When a substitutional Gd impurity at the Zn site (Gd_{Zn}) in MgS5Zn4 (P3m1) (Wyck. 1b, frac. coords. 1/3 2/3 0.1) is calculated with r2SCAN with HSE06 band edges (remark: further charges may be stable), the unpaired electron count excluding 4f shells at charge +1 is 0.00 and the unpaired electron count excluding 4f shells at charge 0 is 1.
When a substitutional Gd impurity at the Rb site (Gd_{Rb}) in KTP-type O5PRbTi (position 4a, x/a = 0.12, y/b = 0.78, z/c = 0.25) is calculated with r2SCAN with HSE06 band edges (remark: further charges may be stable), the unpaired electron count excluding 4f shells at charge +2 is 0.00, the unpaired electron count excluding 4f shells at charge +1 is 1 and the unpaired electron count excluding 4f shells at charge 0 is 2.
We ran r2SCAN+rVV10 with HSE06 band edges on Tm vacancy in TmOI (P4/nmm) (remark: further charges may be stable) and found that its unpaired electron count excluding 4f shells at charge -2 is 1 and its unpaired electron count excluding 4f shells at charge -3 is 0.00.
We ran r2SCAN with HSE06 band edges on a Pr monovacancy (V_{Pr}) in O2Pr2Te (I4/mmm) (remark: further charges may be stable) and found that its unpaired electron count excluding 4f shells at charge -2 is 1 and its unpaired electron count excluding 4f shells at charge -3 is 0.00.
When a substitutional Nd impurity at the Sr site (Nd_{Sr}) in melilite-type O7Si2Sr2Zn is calculated with r2SCAN with HSE06 band edges (remark: further charges may be stable), the unpaired electron count excluding 4f shells at charge +1 is 0.00 and the unpaired electron count excluding 4f shells at charge 0 is 1.
When a substitutional Sm impurity at the Sr site (Sm_{Sr}) in BaF6Sr2 (I4/mmm) is calculated with r2SCAN with HSE06 band edges, the unpaired electron count excluding 4f shells at charge +1 is 0.00 and the unpaired electron count excluding 4f shells at charge 0 is 1.
We ran r2SCAN with HSE06 band edges on a substitutional Mg impurity at the Ho site (Mg_{Ho}) in CsHoK2O8P2 (P-3m1) (remark: further charges may be stable) and found that its unpaired electron count excluding 4f shells at charge 0 is 1 and its unpaired electron count excluding 4f shells at charge -1 is 0.00.
When a substitutional Mg impurity at the Er site (Mg_{Er}) in ErH2K3O10Si3 (Pnma) is calculated with r2SCAN with HSE06 band edges (remark: further charges may be stable), the unpaired electron count excluding 4f shells at charge 0 is 1 and the unpaired electron count excluding 4f shells at charge -1 is 0.00.